- C₁₁H₁₄N₂O₄ (space group P2₁, monoclinic): r²SCAN+rVV10 average Bader volume per C atom 8.9 Å^3, average Bader volume per H atom 5.9 Å^3, average Bader volume per O atom 15.8 Å^3, average Bader volume per N atom 9.7 Å^3
- CaMn6Ge6 (space group Immm): DFT-r2SCAN average Bader volume per Ca atom 12.5 Å^3, average Bader volume per Mn atom 12.5 Å^3, average Bader volume per Ge atom 19.7 Å^3
- KNb₂Cl₁₁ (space group P1̄, triclinic): r²SCAN+rVV10 average Bader volume per K atom 21.0 Å^3, average Bader volume per Nb atom 10.9 Å^3, average Bader volume per Cl atom 29.8 Å^3
- Zr₂Mo₃Si₄ (space group P2₁/c, monoclinic): DFT-r2SCAN average Bader volume per Zr atom 13.9 Å^3, average Bader volume per Mo atom 15.8 Å^3, average Bader volume per Si atom 16.4 Å^3
- BaIn₂GaSn (space group Imm2, orthorhombic): DFT-r2SCAN average Bader volume per Ba atom 29.9 Å^3, average Bader volume per In atom 28.7 Å^3, average Bader volume per Ga atom 25.6 Å^3, average Bader volume per Sn atom 33.3 Å^3
- Mg₃PoSe₂ (space group Cc, monoclinic): r²SCAN+rVV10 average Bader volume per Mg atom 7.3 Å^3, average Bader volume per Po atom 59.0 Å^3, average Bader volume per Se atom 46.9 Å^3
- Sc6MgHf (space group P4/mmm): DFT-r2SCAN average Bader volume per Sc atom 19.7 Å^3, average Bader volume per Mg atom 28.9 Å^3, average Bader volume per Hf atom 47.1 Å^3
- LaRh₃BAs (space group Cmcm, orthorhombic): DFT-r2SCAN average Bader volume per La atom 20.9 Å^3, average Bader volume per Rh atom 18.6 Å^3, average Bader volume per B atom 7.2 Å^3, average Bader volume per As atom 17.8 Å^3